First-principles data

Formula; Symmetry; System; Functional; Remark; Result
Ta3NbCo4Ge4; P-43m; -; PBEsol+DMFT; -; "highest long-lived on-site d-electron moment in the paramagnetic (PM) phase 0.000 μB; largest instantaneous d-electron local moment 1.717 μB"
ScSnTe; P4/nmm; +1% biaxial strain in the (001) plane, other dimensions held; HSE06; -; "N(E) within ~0.2 eV of E_F 0.349 states/eV per atom; strain energy E_s 2.679 meV per atom; mean in-plane normal stress in the tension-positive convention 1.721 GPa"
monoclinic CsMnHP3O10; C2, No. 5; -; r2SCAN+U; -; "energy above the convex hull 0.0 meV per atom; density ρ 3.13 g/cm3"
orthorhombic SrPdIn4; Cmcm, No. 63; (112)-oriented surface, outermost layer In, subsurface Pd; r²SCAN; -; outward relaxation of surface In atoms relative to the slab center 0.03 Å
triclinic C10H18Br2N4O2Sn; P-1, No. 2; -; HSE06+D3(BJ); doubtful: it includes the strain energy of another functional's geometry; enthalpy of formation -0.31 eV atom⁻¹
monoclinic Ba2NiIn; Cm, No. 8; -; r2SCAN+rVV10; -; enthalpy of formation -0.18 eV atom⁻¹
monoclinic Mg2PtGe2; C2/m, No. 12; -; r²SCAN; -; stiffness matrix element C46 7.5 GPa
orthorhombic GaAl3SbPAs2; Imm2, No. 44; Imm2 chemical order, 100% hetero-pairs; HSE06; -; "density ρ 3.959 g/cm3; mean distance to the closest neighbouring atom 2.452 Å; a-axis lattice constant 8.133 Å; b 8.137 Å; cell length c 11.49 Å"
orthorhombic Ca3MoN3; Cmcm, No. 63; -; r²SCAN; -; "Bader partial charge averaged over Ca sites 1.43 e; Bader partial charge averaged over Mo sites 0.91 e; Bader partial charge averaged over N sites -1.73 e"
monoclinic Sn2OF5; C2/m, No. 12; -; r²SCAN; -; "root-mean-square displacement of Sn along one axis at 298 K 0.090 Å; root-mean-square displacement of O along one axis at 298 K 0.096 Å; root-mean-square displacement of F along one axis at 298 K 0.136 Å"
InVO4(112) covered by BaHBr(001); -; -; r2SCAN+rVV10 with HSE06 band edges; -; "VBO (BaHBr − InVO4) 1.39 eV; CBO (BaHBr − InVO4) 0.818 eV"
monoclinic CaY3Mg6; P21/m, No. 11; -; r²SCAN; -; "magnetic transition temperature from mean-field theory (MFT) 75 K; Curie-Weiss temperature θ_CW 67 K; magnon energy bandwidth 164 meV"